Crystal, Space group, Method, Plasma frequency [eV], Rms Fermi velocity [×10⁵ m/s], Resistivity times mean free path [×10⁻¹⁶ Ω m²], Lowest plasma frequency [eV], Highest plasma frequency [eV], Resistivity times mean free path along best axis [×10⁻¹⁶ Ω m²]
rhombohedral Na₂BaCd₂Sn₂, R3̄m, r2SCAN, 1.64, 5.13, 101, 1.26, 1.80, 88.1